Simulation summary

[PET-OMat-S (machine-learned potential)] 4H-GeC: V/N = 12.2 Å³ per atom
[DFT-PBEsol] HgAl8 (I4/mmm, no. 139): calculated energy band gap = 0.00 eV
[r2SCAN with HSE06 band edges] interface between copper disulfide and 3C-SiC(001) (remark: this method failed its lab check): n-type barrier height = -0.08 eV, p-type barrier height = 2.30 eV
[r2SCAN+rVV10] FrYMnSe3 (Cmcm, no. 63): hole effective mass along the b axis = 2.9 mₑ, hole effective mass along a = 4.3 mₑ, hole effective mass along c = 5.0 mₑ
[r2SCAN + SOC] Na3Sc3ZrSe8 (R-3m, no. 166): spin-orbit-induced spin splitting in the valence band = 0.00 meV, linear-in-k valence-band spin-splitting parameter = 0.00 eV Å, SOC-induced conduction-band spin splitting = 0.00 meV, conduction-band spin-splitting constant α = 0.00 eV Å
[DFT-r2SCAN] TiO2 (Pbcn, no. 60): r2SCAN high-frequency relative permittivity = 6.86; vs observed: TiO2 (rutile, P42/mnm): electronic permittivity = 7.33 (low temperature)
[DFT-r2SCAN] Ca3La2Ru2 (C2/m, no. 12): calcium 3d density of states at the Fermi energy per eV per calcium atom = 0.40, lanthanum 5d density of states at the Fermi energy per eV per lanthanum atom = 0.53, lanthanum 4f density of states at the Fermi energy per eV per lanthanum atom = 0.041, ruthenium 4d density of states at the Fermi energy per eV per ruthenium atom = 0.43
[DFT-r2SCAN] Y2TiInN (P4/mmm, no. 123): magnetic moment = 0.36 μB per atom
[DFT-r2SCAN] LaAgAl4Ge2 (R-3m, no. 166): stiffness matrix element C11 = 154 GPa, stiffness matrix element C12 = 48.6 GPa, stiffness matrix element C13 = 45.1 GPa, stiffness matrix element C33 = 152 GPa, stiffness matrix element C44 = 43.9 GPa, stiffness matrix element C14 = 13.2 GPa
[r2SCAN with HSE06 band edges] NaLiB2N2H10 (P-1), B vacancy, site 2i at 0.36 0.69 0.7: ZPL energy for hole capture by the -1 charge state = 3.70 eV, dFC (hole capture, initial charge state -1) = 2.53 eV, PL band maximum ħω_max for radiative capture of a VBM hole in charge state -1 = 1.17 eV, emission bandwidth at room temperature for hole capture by a center of charge -1 = 0.99 eV
[r2SCAN with HSE06 band edges] LaSbO4 (P21/c, no. 14), Si replacing Sb (Si_{Sb}), in the growth environment that most promotes this defect (remark: further charges may be stable): defect formation energy ΔHD,q (q = 0, EF = EV) = 2.65 eV, defect formation energy ΔHD,q (q = -1, EF = EV) = 4.24 eV
[r2SCAN+rVV10 with HSE06 band edges] tetragonal praseodymium oxybromide (001) on hexagonal MgMoN2(10-12) (remark: 4f levels left out): valence band offset Ev(PrOBr) − Ev(MgMoN2) = -3.00 eV, conduction band offset Ec(PrOBr) − Ec(MgMoN2) = 1.09 eV
[HISS] CuV2O6 (P-1, no. 2), +2% [001] uniaxial strain (remark: doubtful): harmonic average of the effective mass of holes over crystal directions = 2.867 mₑ
[r2SCAN+rVV10] Zr–Sc–Al–Nb–O glass (22.8 at.% Zr, 7.6 at.% Sc, 2.1 at.% Al, 2.1 at.% Nb and 65.4 at.% O) (remark: a learned potential made the glass): harmonic specific heat at 100 K = 0.185 J/g·K, harmonic specific heat at 150 K = 0.299 J/g·K, harmonic specific heat at 200 K = 0.389 J/g·K, harmonic specific heat at 250 K = 0.456 J/g·K, harmonic specific heat at room temperature = 0.504 J/g·K, harmonic specific heat at 400 K = 0.564 J/g·K
[r2SCAN + SOC] Bi3In3S8 (R-3m), holes (remark: The undoped crystal's own electrons and holes change the coefficient by 10 μV/K or more up to 10²¹ per cm³ at 300 K, up to 10²¹ at 600 K and up to 10²¹ at 900 K, and the second set's often at heavier doping and lower temperature too. Those values, of which some even have their sign reversed, hang on the overlap, and on giving electrons and holes the same relaxation time. r2SCAN can close a real gap. HSE06 gives these bands no gap): S (600 K, doping 1e+18 cm⁻³) = -4 uV/K, S (600 K, doping 1e+19 cm⁻³) = -5 uV/K, S (600 K, doping 1e+20 cm⁻³) = -5 uV/K, S (600 K, doping 1e+21 cm⁻³) = -8 uV/K
[r2SCAN+rVV10] amorphous Sb17Te51Se32 (remark: a learned potential made the glass; its conductivities tend to be high): Cahill-Pohl minimum thermal conductivity at room temperature = 0.24 W/m-K, high-temperature amorphous limit of thermal conductivity (Cahill–Pohl) = 0.24 W/m-K, longitudinal sound velocity = 2.19 km/s, transverse speed of sound = 1.18 km/s
[DFT-HSE06] CaAsO3 (R-3, no. 148): absorption edge at α = 10 μm⁻¹ = 3.168 eV, power reflection coefficient at 589 nm = 17.34 %, index of refraction at 589 nm = 2.427, optical extinction coefficient at a wavelength of 589 nm = 0.000, index of refraction at 193 nm = 1.917, optical extinction coefficient at a wavelength of 193 nm = 0.803
[DFT-PBEsol] BaCaTi2O6 (Amm2): harmonic average of the effective mass of holes over crystal directions = 1.285 mₑ
[PBEsol+D3] CdZn2SeTe2 (Cm, no. 8), As replacing Te (As_{Te}) (next to 2 Cd and 2 Zn), 1-in-12 replacement (remark: doubtful: it includes the strain energy of another functional's geometry): substitution energy = 1.02 eV
[r2SCAN+rVV10] amorphous C61Si39 at 2.772 g/cm³ (remark: a learned potential made the glass): modulus of elasticity in tension = 286.541 GPa, average bond length = 1.841 Å, ΔEf = 0.356 eV atom⁻¹, pressure (−Tr(σ)/3) = -5.305 GPa
[DFT-r2SCAN] RhPdP (Pnma), (302) surface: work function φ = 4.81 eV
[r2SCAN shifted to the HSE06 gap] K2EuTa5O15 (Pbam): calculated E_onset − Eg = 0.18 eV, absorption threshold for vertical transitions at α = 10 μm⁻¹ = 5.91 eV, absorption coefficient at 589 nm from direct transitions = 0.00 per μm, ideal solar cell efficiency η (thickness L = 0.5 μm, direct absorption) = 11.6 %
[PBEsol+DMFT] Ta2VO6 (Cm, no. 8): largest long-lived d-shell local moment in the paramagnetic state = 2.874 μB, largest instantaneous d-shell moment m_inst = 2.983 μB
[DFT-r2SCAN] CaCd2ZnTe4 (R3m): lowest zone-center optical phonon frequency (negative if imaginary) = 15.24 cm⁻¹